With DFT-r2SCAN, we obtain for CaPdGa4 (Cmcm, orthorhombic) a volume of the unit cell (Z = 4) of 442.1 Å³ and a volume per atom of 18.42 Å³.
Calculations on TiVMnCo (P4mm, tetragonal) with SevenNet-0 (machine-learned potential) yield a cell volume (Z = 1) of 49.69 Å³.
With r2SCAN+rVV10, we obtain for Cd6GeTe8 (F-43m, cubic) a cell volume (Z = 4) of 2029 Å³ and a volume per atom of 33.82 Å³.
Calculations on TlPdF6 (C2/c, monoclinic) with r2SCAN+rVV10 yield a cell volume V (32 atoms) of 440.0 Å³.
With PET-OMat-S (machine-learned potential), we obtain for zinc-blende HgSe (F-43m) a cell volume of 246.6 Å³ and a number of formula units Z of 4.
Calculations on PtSnTa2Se8 (P3m1, trigonal) with rev-vdW-DF2 yield a unit-cell volume (Z = 1) of 277.3 Å³ and a volume per atom of 23.11 Å³.
With PET-OMat-S (machine-learned potential), we obtain for WNbFe (Imma, orthorhombic) a cell volume of 182.5 Å³ and a number of atoms in the cell of 12.
Calculations on Sr2NiRhO6 (Fm-3m, cubic) with DFT-r2SCAN yield a cell volume V of 475.2 Å³ and a number of formula units Z of 4.
Calculations on SrPu2O4 (Pnma) with DFT-r2SCAN yield a cell volume V (Z = 4) of 436.0 Å³.
Calculations on Ba2Cu3Ga (Pmm2) with BEEF-vdW yield a unit cell volume of 160.4 Å³ and a number of atoms in the cell of 6.
Calculations on In2B5AlN8 (P3m1) with PET-MAD-S 1.6 (machine-learned potential) yield a volume of the unit cell of 138.1 Å³ and a number of formula units Z of 1.
Calculations on Li2Mg3Hg3SiS9 (Cm, monoclinic) with r2SCAN+rVV10 yield a volume of the unit cell of 803.9 Å³ and a number of atoms in the cell of 36.
Calculations on V3S2 (I4/mmm) with rVV10 yield a volume of the unit cell (10 atoms) of 152.2 Å³.
Calculations on TiNbMoIr (F-43m, cubic) with BEEF-vdW yield a unit cell volume (16 atoms) of 255.3 Å³.
With DFT-r2SCAN, we obtain for Mn2FeO3 (Ibam, orthorhombic) a unit cell volume of 310.8 Å³, a number of formula units Z of 4 and a volume per atom of 12.95 Å³.
With DFT (LDA), we obtain for PbSbNO2 (P4/mmm, tetragonal) a conventional cell volume of 65.15 Å³ and a number of formula units Z of 1.
With DFT-PBEsol, we obtain for CsIn2P (I41/amd, tetragonal) a volume of the unit cell (Z = 4) of 722.8 Å³.
With DFT (LDA), we obtain for YTiN2 (R-3m, rhombohedral) a unit-cell volume (hexagonal axes, 12 atoms) of 134.8 Å³ and a volume per atom of 11.23 Å³.
With PET-OMat-S (machine-learned potential), we obtain for In3Ga2P2Bi3 (R3m, rhombohedral) a cell volume V (hexagonal axes) of 960.2 Å³ and a number of formula units Z of 3.
Calculations on KCaI3 (P4/mbm, tetragonal) with DFT-PBE yield a cell volume of 445.5 Å³, a number of atoms in the cell of 10 and a volume per atom of 44.55 Å³.
With r2SCAN+rVV10, we obtain for Nb4P2S21 (C2, monoclinic) a cell volume V (108 atoms) of 2490 Å³.
Calculations on AgPt3 (Pmmm, orthorhombic) with vdW-DF-C09 yield a unit cell volume of 61.91 Å³ and a number of formula units Z of 1.
Calculations on LaAl (Cmcm, orthorhombic) with r2SCAN0 yield a volume of the unit cell of 426.1 Å³, a number of atoms in the cell of 16 and a volume per atom of 26.63 Å³.
With DFT-PBEsol, we obtain for InAl3As4 (Amm2, orthorhombic) a unit cell volume of 386.2 Å³ and a number of atoms in the cell of 16.